Calculations on migration of the Pd interstitial in α-quartz GeO2 (q = +2) with RPA+ on r2SCAN's orbitals (remark: this method missed its lab check) yield a migration energy along the [0 0 1] direction of 0.89 eV. Calculations on Ga-vacancy-assisted migration of Ga-site Sn in zincblende GaAs (q = -2) with DFT (r2SCAN) (remark: this method missed its lab check) yield a migration barrier in all three dimensions of 2.17 eV.